DFT results

* Y<sub>3</sub>Fe<sub>2</sub>Si<sub>3</sub> (Cmcm): r²SCAN iron electric field gradient (V<sub>zz</sub>) 2.58 ×10²¹ V/m², Fe-site field-gradient asymmetry parameter 0.55
* Th<sub>2</sub>CH<sub>2</sub> (P-3m1): r²SCAN Fermi-level DOS including spin-orbit effects 0.22 per eV per atom
* SrTeO<sub>3</sub> (P2<sub>1</sub>/c): r²SCAN electron effective mass m<sub>e</sub>* at 4° from the (001) normal 0.83 mₑ, electron effective mass at 4° from the a axis 1.1 mₑ, electron mass parallel to the b-axis 5.1 mₑ
* MgHgSi2P4 (I-4), at 600 K: r²SCAN median mean free path of heat-carrying phonons 36 nm, median heat-carrier speed 2.5 km s⁻¹, median τ<sub>ph</sub> (heat carriers) 17 ps
* Ga4AlInN6 (Cmmm), +1.6% uniaxial strain along [001]: HSE softest optical mode frequency at q = 0 (negative if unstable) -98.00 cm-1
* Zn<sub>3</sub>CoFe<sub>8</sub>O<sub>16</sub> (P-4m2): r²SCAN+U Pugh ratio (K/G) 2.47, P-wave velocity V<sub>P</sub> 7.34 km s⁻¹, shear wave velocity 3.76 km s⁻¹, average speed of sound 4.22 km s⁻¹, Debye temperature 568 K, κ<sub>min</sub> 1.7 W/mK
* As<sub>2</sub>O<sub>5</sub> (P2<sub>1</sub>2<sub>1</sub>2<sub>1</sub>), electrons in the conduction band: r²SCAN + SOC max. power factor/τ (T = 600 K) 7.3 ×10¹⁰ W/(m K² s), max. power factor/τ (T = 900 K) 13 ×10¹⁰ W/(m K² s)
* SrMnCl<sub>4</sub> (P2/m): GGA-PBEsol net spin moment 0.83 μB/atom
* Ag<sub>2</sub>SnBi (P4/mmm): r²SCAN DOS(E<sub>F</sub>) 0.38 per eV per atom
* Ti2AlB6 (P6/mmm): r²SCAN shear modulus 224 GPa, tensile modulus 513 GPa, lateral contraction ratio ν 0.15, crystal density 4.10 g cm⁻³, incompressibility K 240 GPa, universal anisotropic index 0.16
* Sc<sub>3</sub>TlO (Pm-3m): GGA-PBEsol softest optical mode frequency at q = 0 (negative if unstable) 127.9 cm-1
* C<sub>9</sub>H<sub>6</sub>N<sub>2</sub>O<sub>3</sub> (P2<sub>1</sub>/c): r²SCAN+rVV10 average Bader volume per C atom 10.0 Å^3, average Bader volume per H atom 6.1 Å^3, average Bader volume per O atom 16.3 Å^3, average Bader volume per N atom 7.5 Å^3
* V<sub>2</sub>NiRh<sub>5</sub> (I4/mmm): r²SCAN V magnetic moment -0.18 Bohr magnetons, Ni magnetic moment 0.52 Bohr magnetons
* Rh4Zn2AlSn (P4/mmm): r²SCAN rhodium electric field gradient (V<sub>zz</sub>) -0.91 ×10²¹ V/m², Rh-site field-gradient asymmetry parameter 0.58, aluminum electric field gradient (V<sub>zz</sub>) -0.08 ×10²¹ V/m², Al-site field-gradient asymmetry parameter 0.00, size of the Al NMR quadrupolar coupling C<sub>Q</sub> 0.284 MHz, highest Al NQR frequency 0.085 MHz
* Ta<sub>2</sub>AlC (R-3m): PET-MAD-S 1.6 (machine-learned potential) c<sub>44</sub> 104.0 GPa, isotropic Poisson ratio (VRH) 0.234, polycrystalline longitudinal sound velocity 5.030 km s⁻¹, aggregate shear-wave velocity V<sub>S</sub> 2.963 km s⁻¹, θ<sub>D</sub> from the mean sound velocity 402.5 K [lab value: Ta2AlC (211 MAX phase, P63/mmc): Poisson's ratio = 0.2, longitudinal speed of sound = 5350 m/s, or 5.35 km/s, transverse speed of sound = 3.25 km/s, Debye temperature = 326 K (calorimetric)]
* Po (R-3m): r²SCAN+rVV10 interband contribution to ε<sub>2</sub> at 0.5 eV 11, interband contribution to ε<sub>2</sub> at 0.75 eV 2.8, interband contribution to ε<sub>2</sub> at 1 eV 1.2, interband contribution to ε<sub>2</sub> at 1.25 eV 0.59, interband contribution to ε<sub>2</sub> at 1.5 eV 0.35, interband contribution to ε<sub>2</sub> at 2 eV 0.15
* Na2Y2PaS6 (C2/m): r²SCAN+rVV10 electron effective mass 1.00 mₑ
* LaIrSe<sub>3</sub> (Pnma): r²SCAN DOS-weighted average of E − E<sub>VBM</sub> over occupied Se 4p states -3.49 eV
* Sr3BiGaO6 (P21/c): r²SCAN formation energy -2.48 eV/atom
* ZnC4O4·2H2O (C2/c): r²SCAN C a-axis RMS displacement at 298 K 0.141 angstrom, C rms displacement from equilibrium along b, ⟨u_b²⟩^(1/2), at 298 K 0.148 angstrom, rms displacement of C along c at 298 K 0.118 angstrom, O a-axis RMS displacement at 298 K 0.150 angstrom, O rms displacement from equilibrium along b, ⟨u_b²⟩^(1/2), at 298 K 0.170 angstrom, rms displacement of O along c at 298 K 0.142 angstrom
* Y<sub>4</sub>ZnTe<sub>3</sub> (Cmmm): r²SCAN+rVV10 product of resistivity and electron mean free path along the least favourable axis 46.1 ×10⁻¹⁶ Ω m²
* V<sub>2</sub>IrGe (P2<sub>1</sub>/m): r²SCAN average Bader volume per V atom 10.3 Å^3, average Bader volume per Ir atom 19.9 Å^3, average Bader volume per Ge atom 14.7 Å^3
* CaNb2O6 (Pbam), electrons: r²SCAN + SOC thermopower at 600 K for a doping level of 1e+18 cm⁻³ -591 uV/K, thermopower at 600 K for a doping level of 1e+19 cm⁻³ -394 uV/K, thermopower at 600 K for a doping level of 1e+20 cm⁻³ -205 uV/K, thermopower at 600 K for a doping level of 1e+21 cm⁻³ -68 uV/K
* Hf<sub>8</sub>Al (I4/mmm): r²SCAN real part of the dielectric function at 633 nm -6.6, imaginary part of the dielectric constant at a wavelength of 633 nm 18
* Zn3BeSe4 (P-43m), Pd on Zn's site: r²SCAN, against HSE06's band edges donor transition level below the conduction band minimum 2.48 eV, acceptor level above the VBM 1.38 eV, depth of the defect's deepest level from the nearer band edge 1.38 eV
* ZnInF5 (C2/c), Cl substituting for F (site 1 of 3), 1 in 20: HISS calculated largest eigenvalue gap in the neighborhood of the Fermi level 6.159 eV, calculated HOMO-LUMO gap 6.159 eV
* A-type Ce<sub>2</sub>O<sub>3</sub>: r²SCAN+U E_above_hull 24 meV atom⁻¹, crystal density 6.87 g cm⁻³ [lab value: density = 6.86 g/cm³ (trigonal)]
* AgPd<sub>2</sub>AuO<sub>4</sub> (P2/m): r²SCAN cell volume per atom 13.2 Å³ per atom
* Sr<sub>2</sub>Pd<sub>4</sub>Zn<sub>3</sub>Al (P-4m2): r²SCAN Pd 4d electron count per atom (filled states) 9.6, mean energy of the filled palladium 4d states measured from the Fermi level -3.22 eV, Zn 3d electron count per atom (filled states) 10, mean energy of the filled zinc 3d states measured from the Fermi level -7.33 eV, Al 3p electron count per atom (filled states) 2.4, mean energy of the filled aluminum 3p states measured from the Fermi level -2.87 eV
* ZnTe, terbium replacing zinc: r²SCAN+rVV10 with HSE06 band edges (remark: 4f levels left out) (+1/-1) CTL above the VBM 2.03 eV, (+1/-1) CTL below the CBM 0.29 eV
* MgZr<sub>2</sub>Pd<sub>2</sub>Zn<sub>2</sub> (C2/m): r²SCAN elastic modulus c<sub>44</sub> 69.2 GPa, elastic modulus c<sub>55</sub> 52.4 GPa, elastic modulus c<sub>66</sub> 33.4 GPa, elastic modulus c<sub>15</sub> -8.8 GPa, elastic modulus c<sub>25</sub> -8.2 GPa, elastic modulus c<sub>35</sub> 19.5 GPa
* MgZn<sub>4</sub>Se<sub>5</sub> (I-4), neutral interstitial selenium, 30-atom cell: DD-PBE0 calculated largest eigenvalue gap in the neighborhood of the Fermi level 2.533 eV, calculated HOMO-LUMO gap 2.533 eV